{"compound": "Cu7Ag", "space_group": "#123", "method": "r2SCAN", "optical reflectivity R at 450 nm [%]": 60, "optical reflectivity R at 550 nm [%]": 68, "optical reflectivity R at 633 nm [%]": 74, "optical reflectivity R at 650 nm [%]": 76}
{"compound": "WCr2", "space_group": "#227", "method": "r2SCAN", "optical reflectivity R at 450 nm [%]": 60, "optical reflectivity R at 550 nm [%]": 62, "optical reflectivity R at 633 nm [%]": 60, "optical reflectivity R at 650 nm [%]": 60}
{"compound": "LaAu3Zn4", "space_group": "P4/mmm", "method": "r2SCAN", "optical reflectivity R at 450 nm [%]": 61, "optical reflectivity R at 550 nm [%]": 65, "optical reflectivity R at 633 nm [%]": 72, "optical reflectivity R at 650 nm [%]": 73}
{"compound": "La8AuAl2", "space_group": "#12", "method": "r2SCAN", "optical reflectivity R at 450 nm [%]": 66, "optical reflectivity R at 550 nm [%]": 65, "optical reflectivity R at 633 nm [%]": 65, "optical reflectivity R at 650 nm [%]": 65}
{"compound": "Ba2Mg3GaGe4", "space_group": "#115", "method": "r2SCAN", "optical reflectivity R at 450 nm [%]": 53, "optical reflectivity R at 550 nm [%]": 49, "optical reflectivity R at 633 nm [%]": 44, "optical reflectivity R at 650 nm [%]": 43}
{"compound": "Sr2CuZn7", "space_group": "#115", "method": "r2SCAN", "optical reflectivity R at 450 nm [%]": 68, "optical reflectivity R at 550 nm [%]": 71, "optical reflectivity R at 633 nm [%]": 73, "optical reflectivity R at 650 nm [%]": 75}
{"compound": "CaPd6Bi6", "space_group": "#71", "method": "r2SCAN", "optical reflectivity R at 450 nm [%]": 55, "optical reflectivity R at 550 nm [%]": 64, "optical reflectivity R at 633 nm [%]": 64, "optical reflectivity R at 650 nm [%]": 63}
{"compound": "SrPd5As3", "space_group": "Cmcm", "method": "r2SCAN", "optical reflectivity R at 450 nm [%]": 47, "optical reflectivity R at 550 nm [%]": 53, "optical reflectivity R at 633 nm [%]": 58, "optical reflectivity R at 650 nm [%]": 58}
{"compound": "Nb5Pt3O", "space_group": "#193", "method": "r2SCAN", "optical reflectivity R at 450 nm [%]": 51, "optical reflectivity R at 550 nm [%]": 57, "optical reflectivity R at 633 nm [%]": 56, "optical reflectivity R at 650 nm [%]": 56}
{"compound": "U4Tc7Si6", "space_group": "#229", "method": "r2SCAN", "optical reflectivity R at 450 nm [%]": 56, "optical reflectivity R at 550 nm [%]": 59, "optical reflectivity R at 633 nm [%]": 58, "optical reflectivity R at 650 nm [%]": 58}
{"compound": "Sr2NiRhGa4", "space_group": "#38", "method": "r2SCAN", "optical reflectivity R at 450 nm [%]": 37, "optical reflectivity R at 550 nm [%]": 50, "optical reflectivity R at 633 nm [%]": 60, "optical reflectivity R at 650 nm [%]": 62}